Q: What does r2SCAN give for ZnAuF$_5$ (P$\bar{1}$)?
A: The net magnetization is 0.00 μ_B/atom.

Task: estimate the MEAM (force field) result for L12-ordered Fe$_3$Pt (under biaxial strain of -1.5% in the (111) plane).
Answer: lowest q = 0 optical phonon frequency ν$_{opt}$ (minus sign if imaginary) 144.8 cm-1

Task: estimate the r²SCAN+rVV10 with HSE06 band edges result for tetragonal RuO$_2$(100) deposited on cubic Dy$_2$O$_3$(110) (remark: this method failed a lab check: a barrier's change between two metals on one substrate; 4f levels left out).
Answer: electron injection barrier 2.84 eV and hole injection barrier 2.65 eV

Task: estimate the r2SCAN result for a neutral Ga vacancy defect (v$_\text{Ga}$) in Fe$_3$Ga$_4$ (C2/m) (under Ga-rich conditions, 4i site with fractional coordinates 0.27, 0, 0.08) (remark: ends as Fe on Ga's site beside a vacancy of Fe).
Answer: E$_f$ 1.28 eV

Task: estimate the HSE06 result for a vacancy–S defect pair (v$_\text{Al}$–S$_\text{N}$) in wurtzite AlN (remark: S_N–v_Al can rearrange into a lower defect; v_Al can rearrange into a lower defect).
Answer: binding energy E$_b$ (p-type limit, E$_F$ = E$_v$, energy released on pairing) 1.14 eV, binding energy E$_b$ (E$_F$ = E$_v$ + E$_g$/2, energy released on pairing) 3.29 eV, binding energy E$_b$ (n-type limit, E$_F$ = E$_c$, energy released on pairing) 3.03 eV and binding energy E$_b$ (neutral defects, energy released on pairing) 5.86 eV

Q: What does PBEsol give for ZrIr$_2$Cu (P4/mmm)?
A: The lowest q = 0 optical phonon frequency ν$_{opt}$ (minus sign if imaginary) is 123.4 cm-1, the phonon-limited basal-plane resistivity at room temperature is 16.66 micro-ohm cm, the 300 K lattice-scattering resistivity along c is 32.15 micro-ohm cm, the EPC constant λ is 0.327 and the electron mean free path (EMFP) at room temperature is 7.311 nm.

Task: estimate the r2SCAN result for Ba$_3$ScGa$_2$O$_8$ (C2/m).
Answer: electron eff. mass (20° off the (100) normal) 1.6 m0, m$_e$* along b 5.1 m0 and electron effective mass at 20° from the c axis 10 m0

Task: estimate the r²SCAN+rVV10 result for C$_4$H$_5$N$_2$O$_3$P (P2$_1$/c).
Answer: electron density-of-states effective mass 3.3 m0, effective density of states in the conduction band at room temperature 1.5e+20 cm^-3, CB1–CB2 separation 0.00 eV, valence-band hole effective mass 4.3 m0, density of states effective mass of holes 6.9 m0 and N$_v$ at room temperature 4.6e+20 cm^-3

Q: What does r²SCAN+U give for K4NiPd3O8 (C2/m)?
A: The VB1–VB2 splitting in the spin channel of the VBM is 0.15 eV.

Task: estimate the r²SCAN+rVV10 result for CON$_2$S$_2$ (P2$_1$2$_1$2$_1$).
Answer: mass density 1.94 g/cm³, energy above the convex hull of competing phases 551 meV atom⁻¹ and cohesive energy 4.19 eV per atom

Task: estimate the r²SCAN+rVV10 result for Y$_6$Sn$_2$SbSe$_3$ (C2/m).
Answer: density of states at the Fermi level 0.21 per eV per atom

Q: What does r²SCAN+rVV10 give for a film of trigonal La$_2$O$_2$Se(01$\bar{1}$1) on tetragonal AlInP$_2$(001) [zincblende (100)]?
A: The work of separation is 0.86 J m⁻², the smallest cross-interface atomic separation is 2.18 Å and the interfacial dipole shift is -0.82 eV.

Q: What does r2SCAN give for Eu2LuS3 (P-3m1) (remark: the magnetic order is undecided)?
A: The net magnetization is 2.32 μ_B/atom.

Task: estimate the r²SCAN+rVV10 result for Li$_3$InTe$_3$ (Cmc2$_1$).
Answer: volume per atom 28.4 Å^3/atom

Q: What does r2SCAN give for MgMnAu$_6$ (C2/m)?
A: The distance between nearest gold atoms is 2.87 Å, the shortest Mn–Au distance is 2.88 Å and the shortest Mg–Au distance is 2.89 Å.

Q: What does r2SCAN give for Cu2NiSnSe4 (P1)?
A: The E$_f$ is -0.33 eV per atom.

Task: estimate the r²SCAN shifted to the HSE06 gap result for bradleyite (Na$_3$Mg(CO$_3$)(PO$_4$)).
Answer: direct optical absorption onset E$_{onset}$ at 1 μm⁻¹ 7.62 eV, computed absorption edge offset above E$_g$ 1.10 eV, direct optical absorption onset E$_{onset}$ at 10 μm⁻¹ 8.25 eV, absorption coefficient at 589 nm from direct transitions 0.00 per μm and ideal solar conversion efficiency of a 0.5 micron thick PV cell without phonon-assisted absorption 0.0 %

Task: estimate the PBEsol result for Zr$_3$PtRh$_2$Zn$_3$ (P$\bar{6}$2m).
Answer: mass density 9.679 g/cm³, ⟨d$_{NN}$⟩ 2.641 Å, unit-cell parameter a 7.095 Å, unit-cell parameter c 3.427 Å and average of the 9 shortest interatomic distances from the Rh site 2.714 Å

Task: estimate the r²SCAN + spin-orbit coupling result for mobile holes (h⁺) in KSnAs (P6$_3$mc) (remark: The undoped crystal's own electrons and holes change the coefficient by 10 μV/K or more up to 10¹⁸ per cm³ at 900 K, and the second set's often at heavier doping and lower temperature too. Those values hang on the gap, and on giving electrons and holes the same relaxation time. r2SCAN usually makes a gap too narrow. HSE06 gives these bands a gap of 0.87 eV).
Answer: Seebeck coefficient at 900 K and a carrier concentration of 1e+18 cm⁻³ 259 uV/K, Seebeck coefficient at 900 K and a carrier concentration of 1e+19 cm⁻³ 388 uV/K and Seebeck coefficient at 900 K and a carrier concentration of 1e+20 cm⁻³ 205 uV/K

Q: What does r²SCAN+rVV10 give for Tb$_6$NiBr$_{10}$ (P$\bar{1}$)?
A: The Tb 5d orbital occupancy per atom is 1.9, the occupied Tb 5d band center relative to the valence band maximum is -2.97 eV, the Ni 3d orbital occupancy per atom is 8.6, the occupied Ni 3d band center relative to the valence band maximum is -2.49 eV, the Br 4p orbital occupancy per atom is 5.4 and the occupied Br 4p band center relative to the valence band maximum is -4.97 eV.

Q: What does r²SCAN+rVV10 with HSE06 band edges give for a P substitutional on S (P$_\text{S}$) in CsPrS$_2$ (R$\bar{3}$m) (remark: further charges may be stable)?
A: The N$_{unpaired}$ (q = +3) is 0.00, the N$_{unpaired}$ (q = 0) is 1 and the N$_{unpaired}$ (q = -1) is 0.00.

Q: What does r²SCAN+rVV10 give for melt-quenched amorphous tantalum niobium aluminum oxide (Nb/(Ta+Nb+Al) = 0.18, Al/(Ta+Nb+Al) = 0.14) (remark: a learned potential made the glass)?
A: The c$_v$ (harmonic, 100 K) is 0.140 J g⁻¹ K⁻¹, the c$_v$ (harmonic, 150 K) is 0.209 J g⁻¹ K⁻¹, the c$_v$ (harmonic, 200 K) is 0.263 J g⁻¹ K⁻¹, the c$_v$ (harmonic, 250 K) is 0.304 J g⁻¹ K⁻¹, the c$_v$ (harmonic, 300 K) is 0.336 J g⁻¹ K⁻¹ and the c$_v$ (harmonic, 400 K) is 0.378 J g⁻¹ K⁻¹.

Q: What does optB86b-vdW give for Mg$_7$Si$_4$O$_{14}$(OH)$_2$ (C2) (remark: in the model cell's axes, which needn't be the real crystal's)?
A: The C$_{11}$ is 252 GPa, the C$_{12}$ is 64.9 GPa, the C$_{13}$ is 85.5 GPa, the C$_{33}$ is 273 GPa, the C$_{44}$ is 87.2 GPa and the C$_{66}$ is 82.1 GPa.

Task: estimate the r²SCAN+rVV10 result for RbNaThCl6 (P-31c).
Answer: hull distance 51 meV atom⁻¹, cohesive energy 4.21 eV per atom, mass density 3.06 g/cm³ and E$_{form}$ (SOC) -2.413 eV per atom

Q: What does r2SCAN give for Zr$_6$Re$_6$AlSi$_5$ (P$\bar{6}$2m)?
A: The E$_f$ is -0.76 eV per atom.

Q: What does MACE-MPA-0 (machine-learned potential) give for Pb2GaNbO6 (P4/mmm)?
A: The B$_0$ is 160 GPa.

Q: What does r2SCAN give for LaNi4Zn (P-6m2)?
A: The reflectivity at 450 nm is 51 %, the reflectivity at 550 nm is 60 %, the reflectivity at 633 nm is 61 % and the reflectivity at 650 nm is 62 %.

Q: What does vdW-DF-C09 give for SbAsO$_4$ (I4$_1$md)?
A: The computed E$_g$ is 0.71 eV.

Q: What does r²SCAN + spin-orbit coupling give for Ba$_2$MgAsP (Cmc2$_1$) (remark: The undoped crystal's own electrons and holes change the coefficient by 10 μV/K or more up to 10¹⁸ per cm³ at 900 K, and the second set's often at heavier doping and lower temperature too. Those values hang on the gap, and on giving electrons and holes the same relaxation time. r2SCAN usually makes a gap too narrow. HSE06 gives these bands a gap of 1.37 eV)?
A: The S$_a$ (undoped, 600 K) is -297 uV/K, the S$_a$ (undoped, 900 K) is -260 uV/K, the intrinsic S$_{bb}$(600 K) is -360 uV/K, the intrinsic S$_{bb}$(900 K) is -292 uV/K, the Seebeck tensor component S$_{cc}$ at 600 K without doping is -284 uV/K and the Seebeck tensor component S$_{cc}$ at 900 K without doping is -280 uV/K.

Q: What does r2SCAN give for Zr3Pt4Sb4 (I-42m)?
A: The volume per atom is 23.2 Å^3/atom.

Task: estimate the r2SCAN result for the 119Sn nuclear gamma resonance (NGR) spectrum of BaMn$_2$Sn$_2$ (I4/mmm).
Answer: Sn isomer shift δ (vs. CaSnO$_3$ or SnO$_2$) 1.82 mm/s, Sn quadrupole splitting -1.64 mm/s, zz component of the Sn electric-field-gradient tensor in its principal axis system 19.8 ×10²¹ V/m² and EFG asymmetry parameter η at the Sn site 0.00

Task: estimate the r²SCAN+rVV10 result for MoTcBr$_7$ (P$\bar{1}$).
Answer: volume per atom 28.7 Å^3/atom